An O interstitial (O_i) in B-type O3Y2 (in the growth that favours it most) was studied in r2SCAN with HSE06 band edges (remark: further charges may be stable), where its formation energy with Fermi level in mid gap equals 0.93 eV. ZrNi4Al8 (space group I4/mmm) was studied in DFT (r2SCAN), where its interband ε2 (0.5 eV) equals 77, its interband ε2 (0.75 eV) equals 48, its interband ε2 (1 eV) equals 36, its interband ε2 (1.25 eV) equals 27, its interband ε2 (1.5 eV) equals 23 and its interband ε2 (2 eV) equals 17. Within DFT (r2SCAN), amorphous SiO2/HfO2 with a mixed-oxide dipole layer (50% Ge, 50% Sn) (remark: a learned potential made the glass) is found to have a threshold shift of -0.096 V, an added thickness of 2.75 Å and an energy per cation from its crystalline oxide of 0.596 eV. Within r2SCAN+rVV10, nevskite (BiSe) (space group P-3m1) is found to have a shear modulus of 19 GPa and a Young's modulus of 48 GPa. A H interstitial defect (H_i) in I3Rb (space group Pnma) was studied in hybrid DFT (HSE06) (remark: further charges may be stable), where its transition level above valence band (+1/-1) equals 1.21 eV and its transition level below conduction band (+1/-1) equals 1.37 eV. Within DFT (r2SCAN), F6FeV (space group R-3) (+2% biaxial strain in the (0001) plane) (remark: without LO-TO splitting) is found to have a highest zone-center phonon of 554 cm-1. Fr3O8S2 (space group C2/m) was studied in DFT (r2SCAN), where its field gradient Vzz (S) equals 1.21 ×10²¹ V/m², its field gradient's asymmetry (S) equals 0.58, its quadrupole coupling size (S) equals 2.02 MHz and its highest NQR line (S) equals 1.07 MHz. Within DFT (r2SCAN), AlInN4Sc2 (space group C2/m) is found to have a lowest optical phonon at the zone centre (negative if imaginary) of 154.1 cm⁻¹, a mean lattice thermal conductivity at 300 K of 7.818 W/(m K) and a mean lattice thermal conductivity at 300 K with a single isotope of each element of 7.822 W/(m K). Mn4Si2Zr (space group P42/mnm) was studied in DFT (r2SCAN), where its log moment slope with log volume equals 1.48 and its hydrostatic bulk modulus equals 110 GPa. the interface of β-(Al0.25Ga0.75)2O3 with β-Al1.25In0.5Ga0.25O3, pseudomorphic on β-(Al0.25Ga0.75)2O3(010) was studied in a dielectric-dependent hybrid + SOC (remark: this method failed a lab check: barrier for holes), where its hole barrier from the first layer into the second equals 0.196 eV. The (100) surface plane of CuOSSc (space group P4/nmm) (3.6 Å film) was studied in r2SCAN+D3(BJ)-ATM, where its surface energy equals 0.9 J/m2. C2TaZr (space group Pmmn) (on the lattice of TaNbC2) was studied in hybrid DFT (HSE06), where its theoretical band gap equals 0.0 eV. FeMn3P4 (space group Pm) was studied in DFT (r2SCAN), where its nearest neighbours (Mn–P) equals 2.23 Å and its nearest neighbours (Fe–P) equals 2.24 Å. Within DFT-PBEsol, F6KP (space group Fm-3m) (remark: without LO-TO splitting) is found to have a highest zone-center phonon of 805 cm-1. AlCuTi2 (space group P4/mmm) was studied in HSE03, where its lowest optical phonon at the zone centre (negative if imaginary) equals 146.2 cm⁻¹. Within DD-RSH-CAM, a P vacancy defect (Vac_P) in ordered InAs0.75P0.25 (space group P-43m) is found to have a transition level above valence band (+3/+1) of 0.16 eV, a transition level below conduction band (+3/+1) of 0.56 eV, a transition level above valence band (+1/0) of 0.71 eV and a transition level below conduction band (+1/0) of 0.00 eV.